First-principles data

Mn5B2As (space group No. 140) / DFT-r2SCAN / net magnetic moment: 1.39 μB per atom
HfVS4 (space group No. 82), AFM stacking of FM (101) layers / MS-B86bl / net magnetic moment: 0.00 μB per atom
UNa2F6 (space group No. 71) / DFT-r2SCAN / net magnetic moment: 0.22 μB per atom
BiCoLa3 (space group No. 221) / r2SCAN+rVV10 / net magnetic moment: 0.00 μB per atom
rooseveltite (BiAsO4) / DFT-r2SCAN / net magnetic moment: 0.00 μB per atom
YBC (space group No. 12) / DFT-r2SCAN / net magnetic moment: 0.00 μB per atom
InMn (space group No. 191) / r2SCAN+rVV10 / net magnetic moment: 1.83 μB per atom
Ga2ZnIr2Co2Mn (space group No. 99) / BEEF-vdW / net magnetic moment: 0.56 μB per atom
KRb6O4 (space group No. 186) / r2SCAN+rVV10 / net magnetic moment: 0.09 μB per atom
CoNi2Na2O6 (space group No. 12) / r2SCAN+U / net magnetic moment: 0.00 μB per atom
Au2VZr5 (space group No. 115) / WC (remark: not the ground state) / net magnetic moment: 0.12 μB per atom
ZnBe3Po4 (space group No. 156) / r2SCAN+rVV10 / net magnetic moment: 0.00 μB per atom
ordered Ni7Ge0.5Si0.5 (space group No. 123) / DFT-r2SCAN / net magnetic moment: 0.48 μB per atom
Al2Co (space group No. 225), at the lattice parameters of PtAl2 / DFT (LDA) / net magnetic moment: 0.00 μB per atom
beta-pyrochlore Os2KO6 / PBE+D3 / net magnetic moment: 0.00 μB per atom
Co2LaAs3 (space group No. 59) / r2SCAN+rVV10 (remark: the magnetic order is undecided) / net magnetic moment: 0.14 μB per atom
Ba2ZnOsO6 (space group Fm-3m) / DFT-r2SCAN / net magnetic moment: 0.20 μB per atom
PuRb12O7 (space group No. 148) / r2SCAN+rVV10 / net magnetic moment: 0.05 μB per atom
Pb (space group No. 225) / DFT-r2SCAN / net magnetic moment: 0.00 μB per atom
In4Nb (space group No. 229) / DFT-r2SCAN (remark: the magnetic order is undecided) / net magnetic moment: 0.00 μB per atom
CrK2FrO4 (space group No. 121) / r2SCAN+U / net magnetic moment: 0.12 μB per atom
BiCrO3 (space group Ima2) / r2SCAN+U / net magnetic moment: 0.00 μB per atom [observed: BiCrO3 (C2/c): saturation moment per atom = 0.01 μB (in a saturating field, approximate weak net moment of antiferromagnet, below 120 K)]
Ba5In2Ge (space group I4/mcm) / DFT-r2SCAN / net magnetic moment: 0.21 μB per atom
Ta8NiSe8 (space group No. 62) / DFT-r2SCAN / net magnetic moment: 0.01 μB per atom